formula & space group & theory & result \\
\hline
KB2AsO6 & R-3 & DFT-r2SCAN & unit cell volume (hexagonal axes, Z = 3) 344.2 Å³; volume per atom 11.47 Å³ \\
1T-hafnium disulfide & P$\bar{3}$m1 & r2SCAN+D3(BJ) & unit cell volume (Z = 1) 66.54 Å³; volume per atom 22.18 Å³ \\
rock-salt magnesium selenide & Fm$\bar{3}$m & DFT-PBE & unit cell volume (Z = 4) 167.1 Å³ \\
EuZn$_2$P$_2$ & P$\bar{3}$m1 & DFT-PBEsol & unit-cell volume (Z = 1) 94.04 Å³; volume per atom 18.81 Å³ \\
Y3Al2C3N & R3m & DFT-PBEsol & unit cell volume (hexagonal axes) 372.9 Å³; number of formula units Z 3 \\
Cl$_6$K$_2$NaSb & No. 225 & PET-OMat-S (machine-learned potential) & cell volume (40 atoms) 1252 Å³ \\
Cr$_7$Ge & P4/mmm & DFT-r2SCAN & unit cell volume 104.7 Å³; number of atoms in the cell 8; volume per atom 13.09 Å³ \\
potassium magnesium carbonate & R$\bar{3}$m & optB86b-vdW & unit cell volume (hexagonal axes, 33 atoms) 396.0 Å³ \\
rock-salt ZrN & Fm-3m & DFT-PBE & unit-cell volume (Z = 4) 97.37 Å³; volume per atom 12.17 Å³ \\
In$_3$Se$_2$S & P3m1 & MACE-MPA-0+D3(BJ) (machine-learned potential) & unit-cell volume (12 atoms) 350.3 Å³ \\
Sn$_4$PbHgTeSSe$_4$ & Cmmm & DFT-PBEsol & volume of the unit cell (24 atoms) 633.2 Å³ \\
Sr$_4$BiBr$_5$ & C2/m & PET-OMat-S (machine-learned potential) & volume of the conventional unit cell (Z = 2) 816.7 Å³ \\
PdInSn & P4$_2$/mmc & DFT-r2SCAN & conventional cell volume 133.2 Å³; number of atoms in the cell 6 \\
BaLa$_7$Y$_7$HfO$_{24}$ & P1 & DFT-r2SCAN & conventional cell volume (Z = 1) 608.8 Å³ \\
Zr$_2$V$_3$W$_4$Mo & Cmm2 & DFT-r2SCAN & unit cell volume (Z = 2) 321.5 Å³; volume per atom 16.07 Å³ \\
Sr8PtGa2 & C2/m & r2SCAN+rVV10 & cell volume V (Z = 2) 921.1 Å³ \\